Zr3Bi2Te [Cmcm] was studied in DFT-r2SCAN, where its unscreened plasma energy of free electrons equals 1.91 eV, its least unscreened plasma energy over polarisations equals 1.46 eV, its lowest plasmon equals 17.05 eV, its sunlight absorbed by an opaque piece equals 48 %, its daylight through a 10 nm film equals 23 % and its width of hyperbolic range equals 0.00 eV.

Mg$_{3}$Pt$_{2}$Sn$_{2}$ [P6$_{3}$/mmc, hexagonal] was studied in DFT-r2SCAN, where its unscreened plasma energy of free electrons equals 5.02 eV, its least unscreened plasma energy over polarisations equals 3.85 eV, its lowest plasmon equals 14.45 eV, its plasmonic quality −ε1/ε2 at 633 nm equals 0.29, its sunlight absorbed by an opaque piece equals 35 % and its daylight through a 10 nm film equals 23 %.